DFT results

According to LDA, In2AlSb3 in I-4m2 has a calculated bandgap energy of 0.3 eV.

At the PBE+D3(BJ) level, a 2D sheet of AgSO3F in C2/m (2 ML) shows a cleaving energy of 0.3 J m-2.

According to PBEsol+DMFT at 600 K, paramagnetic, Mn5O8 in C2/m (double counting: following, kelvin: 600) has an energy gap from paramagnetic DMFT of 2.4 eV, a largest PM-state long-lived site magnetic moment along one axis calculated with DMFT of 4.8 Bohr magnetons and a largest single-axis instantaneous local moment from dynamical mean-field theory of 4.83 Bohr magnetons.

At the MACE-MPA-0 (machine-learned potential) level, YNbO4 in P21 (-2.4% biaxial strain in the (100) plane, other dimensions held) shows an energy relative to the unstrained structure of 15.44 meV/atom and a mean in-plane stress σ_∥ (positive = tensile) of -8.397 GPa.

According to r²SCAN, AgCuF6 in P312 has a ρ of 5.00 g/cm³ and an energy of cohesion of 2.91 eV per atom.

At the r²SCAN+rVV10 level, VCu2KS4 in Ama2 shows a calculated bandgap energy of 1.2 eV.

At the HSE06 level, calcite-type FeBO3 in R-3c shows a calculated minimum vertical gap between the valence and conduction bands of 3.69 eV.

According to HSE06, InS in I4/mcm has a net magnetization of 0.0 Bohr magnetons per atom.

At the MACE-MPA-0 (machine-learned potential) level, Zn4MgO5 in R3m shows a frequency of the lowest Γ-point optical mode (negative values denote imaginary frequencies) of 59.01 cm⁻¹.

At the r²SCAN+rVV10 level, Pt3BrCl5 in P1 shows a ΔH_f of -0.5 eV per atom.

At the r²SCAN level, VCsTeO6 in Imma shows a rigidity modulus of 100 GPa and a modulus of elasticity in tension of 240 GPa.

At the r²SCAN level, CaIn3 in Pm-3m shows a r2SCAN square-wire resistivity ρ (w = 8 nm, T = 300 K) of 23.8 μΩ cm.